Simulation summary

| Crystal | Symmetry | Theory | Remark | Energy of formation [eV per atom] |
|---|---|---|---|---|
| tetragonal InPd2Ti | P4/mmm, no. 123 | hybrid DFT (HSE06) | doubtful: it includes the strain energy of another functional's geometry | -0.72 |
| monoclinic AlInTe3 | Cm, no. 8 | r²SCAN+rVV10 | - | -0.46 |
| monoclinic PtNi8B2 | C2/m, no. 12 | DFT (r2SCAN) | - | -0.11 |
| cubic PtTi3 | Pm-3n, no. 223 | DFT (PBEsol) | - | -0.68 |
| rhombohedral GaCo3Sc2 | R-3m, no. 166 | DFT (r2SCAN) | - | -0.39 |
| monoclinic V2AgLiO4F4 | P2/c, no. 13 | DFT (r2SCAN) | - | -2.56 |
| NiCu4Zn3 | C2/m | DFT (r2SCAN) | - | -0.07 |
| monoclinic Ir6Nb3Zr | P21/m, no. 11 | DFT (r2SCAN) | - | -0.66 |
| tetragonal In5Au | P4/mmm, no. 123 | DFT (r2SCAN) | - | -0.05 |
| orthorhombic IrC2 | Immm, no. 71 | MS2 | doubtful: it includes the strain energy of another functional's geometry | 1.14 |
| monoclinic C11H9N3O2S | P21, no. 4 | r²SCAN+rVV10 | - | 0.02 |
| monoclinic NbCu2O3 | C2/m, no. 12 | DFT (r2SCAN) | - | -1.53 |